| Formula | Symmetry | System | Method | Result |
|---|---|---|---|---|
| Al3Te4 | C2/m | lattice fixed to that of Sc3Te4 | rMS-RPBEl | density of states N(E) averaged over approximately EF ± 0.2 eV 0.213 states/eV per atom |
| manganese | P63/mmc | optimized at 10 GPa from an initial P63/mmc cell | MS1 | density of states N(E) averaged over approximately EF ± 0.2 eV 1.090 states/eV per atom |
| ScRhSnAl4 | P4/mmm | (100)-plane biaxial strain: +0.5% | r2SCAN+SOC | density of states N(E) averaged over approximately EF ± 0.2 eV 0.300 states/eV per atom |
| TiAgCu | I4mm | lattice fixed to that of ZrAgCu | r²SCAN | density of states N(E) averaged over approximately EF ± 0.2 eV 0.479 states/eV per atom; average Fermi velocity 3.601 10⁵ m/s; spin polarisation of the electronic states near the Fermi level 37.96 %; largest local magnetic moment (spin contribution) 0.599 μ_B; ħω_p (directional average) 3.345 eV; in-plane Drude plasma frequency 3.640 eV |